DFT results

- TiV2Ru (space group Immm): SOGGA DOS within ~0.2 eV of EF 0.647 states/eV per atom, average Fermi velocity 4.410 10⁵ m/s
- Ni₂B (space group I4/mcm, no. 140), at 8 GPa: r2SCAN+SOC DOS within ~0.2 eV of EF 0.566 states/eV per atom
- AlZnTa₄N₂ (space group P6̄m2, no. 187): HSE06 DOS within ~0.2 eV of EF 0.303 states/eV per atom
- B2 YMg: MS-B86bl DOS within ~0.2 eV of EF 1.200 states/eV per atom, average Fermi velocity 3.307 10⁵ m/s
- NiMnFe₂ (space group Fm3̄m, no. 225): HSE06 DOS within ~0.2 eV of EF 0.365 states/eV per atom, degree of spin polarisation around EF -35.43 %, largest atomic spin magnetic moment 4.034 μ_B
- Ni₅Pt₂Fe₂Mn (space group P4mm, no. 99), uniaxially strained by -1.2% along [001]: PBEsol DOS within ~0.2 eV of EF 1.298 states/eV per atom, degree of spin polarisation around EF -37.54 %, largest atomic spin magnetic moment 3.254 μ_B, E_strain 0.705 meV per atom, uniaxial stress (tension positive) -1.271 GPa
- (100)-oriented LaSrSi₄ surface (space group I4̄m2, no. 119), 8.7 Å thin film: LDA DOS within ~0.2 eV of EF 0.524 states/eV per atom
- ZrGe₂ (space group P6/mmm, no. 191): HSE06 DOS within ~0.2 eV of EF 0.472 states/eV per atom, average Fermi velocity 7.994 10⁵ m/s
- YZnGa (space group Imm2): LDA DOS within ~0.2 eV of EF 0.641 states/eV per atom
- AuTi₂ (space group I4/mmm, no. 139): PBEsol DOS within ~0.2 eV of EF 0.498 states/eV per atom, average Fermi velocity 3.840 10⁵ m/s, Voigt–Reuss–Hill shear modulus 54.68 GPa, isotropic Young's modulus in the Voigt–Reuss–Hill (VRH) scheme 146.2 GPa, elastic stiffness coefficient c11 225.0 GPa, elastic stiffness coefficient c12 79.66 GPa
- Mo₄Ta₃Nb₂ (space group P3̄m1, no. 164): PBEsol DOS within ~0.2 eV of EF 0.695 states/eV per atom
- ordered Hf₀.₅Ti₀.₅As₀.₅P₀.₅ (space group P6₃mc, no. 186): LDA (VWN) DOS within ~0.2 eV of EF 0.313 states/eV per atom
- NiSi (space group Pmmn), +4.5% shear strain between [010] and [100]: PBEsol DOS within ~0.2 eV of EF 0.285 states/eV per atom, average Fermi velocity 5.662 10⁵ m/s, E_strain 9.196 meV per atom, shear stress 5.804 GPa
- CuInCa₂P₂ (space group P6̄m2, no. 187), lattice parameters set to Ca₂AuCuP₂ values: vdW-DF2 DOS within ~0.2 eV of EF 0.495 states/eV per atom
- Ge3Se4 (space group C2/m): r2SCAN+SOC DOS within ~0.2 eV of EF 0.344 states/eV per atom
- TaYGe (space group P4/nmm, no. 129): HSE06 DOS within ~0.2 eV of EF 0.807 states/eV per atom, Voigt–Reuss–Hill shear modulus 54.46 GPa, isotropic Young's modulus in the Voigt–Reuss–Hill (VRH) scheme 141.0 GPa, elastic stiffness coefficient c11 162.1 GPa, elastic stiffness coefficient c12 130.5 GPa, elastic stiffness coefficient c13 60.57 GPa
- InGa3NAs3 (space group Pm): HSEsol DOS within ~0.2 eV of EF 0.016 states/eV per atom
- Lu₃GeSe₂ (space group Immm, no. 71): PBEsol DOS within ~0.2 eV of EF 0.257 states/eV per atom, Voigt–Reuss–Hill shear modulus 53.89 GPa, isotropic Young's modulus in the Voigt–Reuss–Hill (VRH) scheme 132.7 GPa, ν (Hill average) 0.231, longitudinal sound velocity vl (polycrystalline) 4.032 km s⁻¹, S-wave velocity of the polycrystalline material 2.384 km s⁻¹
- PdAu2Cu2Zn2 (space group C2/m), (001) surface, 6.3 Å film: r2SCAN DOS within ~0.2 eV of EF 0.341 states/eV per atom
- CuW₃ (space group Pm3̄n, no. 223): PBEsol DOS within ~0.2 eV of EF 0.755 states/eV per atom
- Ba2SrNa (space group Pmmm), on the lattice of Ba2SrCa: r2SCAN DOS within ~0.2 eV of EF 1.085 states/eV per atom, average Fermi velocity 3.109 10⁵ m/s, ħω_p (directional average) 2.553 eV, ρ0λ averaged over transport directions 28.72 10⁻¹⁶ Ω m²
- ZnNi₃La₂Sb₄ (space group P4̄m2, no. 115): WC DOS within ~0.2 eV of EF 0.404 states/eV per atom
- IrTiSc (space group P6̄2m, no. 189): PBEsol DOS within ~0.2 eV of EF 1.221 states/eV per atom, Voigt–Reuss–Hill shear modulus 33.72 GPa, isotropic Young's modulus in the Voigt–Reuss–Hill (VRH) scheme 93.84 GPa, elastic stiffness coefficient c11 190.6 GPa, elastic stiffness coefficient c12 137.8 GPa, elastic stiffness coefficient c13 110.8 GPa
- ordered Zr₀.₅Ti₀.₅SnSe (space group P4mm, no. 99), at 1 GPa: LAK DOS within ~0.2 eV of EF 0.352 states/eV per atom